## H$_{2}$SiCO [I2$_{1}$2$_{1}$2$_{1}$]
r2SCAN+rVV10 results
volume: 9.5 Å³ per atom

## BaCaBi$_{4}$O$_{8}$ [R3m]
r²SCAN results
mean Bader basin volume (Ba): 28.3 Å³
mean Bader basin volume (Ca): 12.2 Å³
mean Bader basin volume (Bi): 20.3 Å³
mean Bader basin volume (O): 16.9 Å³

## Mg$_{2}$Ti$_{5}$N$_{7}$ [C2/m]
r²SCAN results
energy of formation: -1.74 eV per atom

## BaMg$_{3}$ [Cmcm]
r²SCAN results
mean Bader charge (Ba): 0.99 e
mean Bader charge (Mg): -0.33 e

## alpha-Zr2O(PO4)2 [C2/m]
r²SCAN results
elastic constant (C44): 31.0 GPa
elastic constant (C55): 58.4 GPa
elastic constant (C66): 32.8 GPa
elastic constant (C15): 19.9 GPa
elastic constant (C25): -9.1 GPa
elastic constant (C35): 36.8 GPa

## MgMn2S4 [I41/amd]
HSE results
calculated band gap: 0.93 eV

## Rb$_{2}$NaAl$_{2}$(PO$_{4}$)$_{3}$ [P2$_{1}$/c]
r²SCAN results
mean Bader basin volume (Rb): 26.3 Å³
mean Bader basin volume (Na): 8.4 Å³
mean Bader basin volume (Al): 3.5 Å³
mean Bader basin volume (P): 2.7 Å³
mean Bader basin volume (O): 17.1 Å³

## La$_{2}$Pt$_{4}$Al$_{3}$Si [P$\bar{4}$m2], point defect Pd$_\text{Pt}$ (site 1 of 3), 1/16 substitution
HSE results
density of states within about 0.4 eV of the Fermi level: 0.474 states/eV per atom

## SnGeSiO$_{6}$ [P312]
r²SCAN results
field gradient Vzz (Si): 0.42 ×10²¹ V/m²
field gradient's asymmetry (Si): 0.00
field gradient Vzz (O): -11.2 ×10²¹ V/m²
field gradient's asymmetry (O): 0.36
quadrupole coupling size (O): 6.90 MHz
highest NQR line (O): 2.02 MHz

## La$_{2}$Co$_{3}$RuP$_{4}$ [P$\bar{4}$m2], 99Ru Mössbauer spectrum
r²SCAN results
isomer shift against Ru metal (Ru): -0.38 mm/s
quadrupole coupling (Ru): -0.15 mm/s
field gradient Vzz (Ru): -1.96 ×10²¹ V/m²
field gradient's asymmetry (Ru): 0.00

## ZnCN$_{2}$ (310) [I$\bar{4}$2d], Zn termination above N
r²SCAN results
filled surface states above valence top: 0.88 eV
empty surface states below conduction bottom: 0.43 eV
tensile surface stress averaged over directions: -0.7 N/m

## Sn$_{3}$PbSi [R3m], in the unit cell of Sn$_{3}$GeSi
GGA-PBEsol results
remark: without LO-TO splitting
top optical phonon: 350 cm⁻¹

## HfZnGe [P4/nmm]
r²SCAN results
electrons per atom (filled shells, Hf 5d): 3.4
band centre from the Fermi level (filled shells, Hf 5d): -2.76 eV
electrons per atom (filled shells, Zn 3d): 9.9
band centre from the Fermi level (filled shells, Zn 3d): -8.30 eV
electrons per atom (filled shells, Ge 4s): 1.4
band centre from the Fermi level (filled shells, Ge 4s): -9.93 eV

## C3H14N2O11S2U [P2/c]
r2SCAN+rVV10 results
electrons per atom (filled shells, U 5f): 2.6
band centre from the valence band top (filled shells, U 5f): -1.64 eV
electrons per atom (filled shells, C 2p): 3.0
band centre from the valence band top (filled shells, C 2p): -4.33 eV
electrons per atom (filled shells, O 2p): 4.8
band centre from the valence band top (filled shells, O 2p): -2.64 eV

## SrHf$_{2}$S$_{4}$ [Cmcm]
r²SCAN results
quadrupole coupling size (Hf): 656 MHz
highest NQR line (Hf): 131 MHz

## MnNi$_{5}$ [Cmmm]
PBEsol+DMFT at 600 K with a fixed double counting results
magnetic ions' share of the states at the poorer edge of the gap by DMFT, taken as 0 if there is no gap or a wide band sets it: 0.00 %